Crystal & Space group & Method & Remark & Magnetic moment [μB per formula unit] \\
\hline
Eu$_{2}$Zn(BO$_{3}$)$_{2}$ & C2/m, No. 12 & r²SCAN & - & 14.00 \\
BaTb$_{2}$O$_{4}$ & Pnma, No. 62 & r²SCAN & 4f moments left out & 0.00 \\
Ca$_{8}$Si$_{19}$O$_{40}$F$_{12}$ & P1, No. 1 & PBEsol & - & 0.00 \\
Co2Ni & P-3m1 & PBEsol+SOC & - & 3.88 \\